{"formula": "cubic LiCdPtSn", "sg": "F-43m", "xc": "MACE-MPA-0 (machine-learned potential)", "unit cell volume (16 atoms) [Å³]": 286.3}
{"formula": "orthorhombic CsNaP₃", "sg": "Fmmm", "xc": "r2SCAN+rVV10", "volume of the conventional unit cell (Z = 8) [Å³]": 1132}
{"formula": "NaCl-type yttrium monosulphide", "xc": "r2SCANh", "cell volume (8 atoms) [Å³]": 168.1}
{"formula": "triclinic C₁₄H₁₇Cl₃CuN₂O₂", "sg": "P-1", "xc": "r2SCAN+rVV10", "unit cell volume (Z = 2) [Å³]": 826.0, "volume per atom [Å³]": 10.59}
{"formula": "rhombohedral K₃Bi₄Te₈", "sg": "R-3m", "xc": "DFT (r2SCAN)", "volume of the conventional unit cell (hexagonal axes) [Å³]": 1756, "number of atoms in the cell": 45, "volume per atom [Å³]": 39.03}
{"formula": "Fe3PtC", "sg": "Pm-3m", "xc": "DFT (r2SCAN)", "volume of the conventional unit cell (Z = 1) [Å³]": 57.70, "volume per atom [Å³]": 11.54}
{"formula": "tetragonal Be₄MgTe₅", "sg": "I-4m2", "xc": "DFT-PBEsol", "unit cell volume (20 atoms) [Å³]": 482.0}
{"formula": "γ'-molybdenum monocarbide", "xc": "PET-OMat-S (machine-learned potential)", "unit cell volume [Å³]": 83.57, "number of atoms in the cell": 8}
{"formula": "zinc blende aluminum monophosphide", "sg": "F-43m", "xc": "DFT-PBEsol", "unit cell volume [Å³]": 163.4, "number of atoms in the cell": 8, "volume per atom [Å³]": 20.43}
{"formula": "YMnAs2", "sg": "P4/nmm", "xc": "DFT-PBE", "unit cell volume [Å³]": 148.6, "number of atoms in the cell": 8}
{"formula": "monoclinic KMn₃O₆", "sg": "Cm", "xc": "r2SCAN+U", "cell volume V [Å³]": 281.8, "number of formula units Z": 2, "volume per atom [Å³]": 14.09}
{"formula": "tetragonal ScCo₂RhC", "sg": "P4/mmm", "xc": "DFT (r2SCAN)", "cell volume (Z = 1) [Å³]": 60.30}
{"formula": "trigonal Ba₅V₃Mn₂O₁₅", "sg": "P-3m1", "xc": "PBE+U", "cell volume V (25 atoms) [Å³]": 339.0}
{"formula": "tetragonal Cu₅AgP", "sg": "P4/mmm", "xc": "DFT (r2SCAN)", "unit cell volume (7 atoms) [Å³]": 92.56, "volume per atom [Å³]": 13.22}
{"formula": "cubic TiMnFePt", "sg": "F-43m", "xc": "MACE-MPA-0 (machine-learned potential)", "unit cell volume (Z = 4) [Å³]": 227.6, "volume per atom [Å³]": 14.23}
{"formula": "Ta4VPd", "sg": "Amm2", "xc": "DFT (r2SCAN)", "unit-cell volume (12 atoms) [Å³]": 200.6, "volume per atom [Å³]": 16.71}
{"formula": "orthorhombic SnTi₃O₈", "sg": "Cmmm", "xc": "GFN1-xTB (tight binding)", "unit cell volume (24 atoms) [Å³]": 221.8, "volume per atom [Å³]": 9.243}
{"formula": "monoclinic Zr₂Ti₄Zn₃N₃", "sg": "C2/c", "xc": "DFT (r2SCAN)", "conventional cell volume (48 atoms) [Å³]": 649.0, "volume per atom [Å³]": 13.52}
{"formula": "Lu4Mg3O9", "sg": "R32", "xc": "DFT (r2SCAN)", "cell volume (hexagonal axes) [Å³]": 625.9, "number of atoms in the cell": 48}
{"formula": "cubic ordered Na₁.₂₅Li₀.₇₅O", "sg": "P-43m", "xc": "MACE-MPA-0 (machine-learned potential)", "unit-cell volume (12 atoms) [Å³]": 151.3}
{"formula": "rhombohedral In₂Al₃AsBi₄", "sg": "R3m", "xc": "HSE12s", "unit cell volume (hexagonal axes, 30 atoms) [Å³]": 971.6}
{"formula": "rhombohedral YAuO₂", "sg": "R-3m", "xc": "SevenNet-0 (machine-learned potential)", "unit cell volume (hexagonal axes, 12 atoms) [Å³]": 205.0, "volume per atom [Å³]": 17.08}
{"formula": "monoclinic Li₂ZnSnSe₂S₂", "sg": "P2₁", "xc": "DFT (r2SCAN)", "volume of the unit cell [Å³]": 370.4, "number of formula units Z": 2}
{"formula": "monoclinic CuNCO", "sg": "Cm", "xc": "PET-MAD-S 1.6 (machine-learned potential)", "conventional cell volume (32 atoms) [Å³]": 425.2}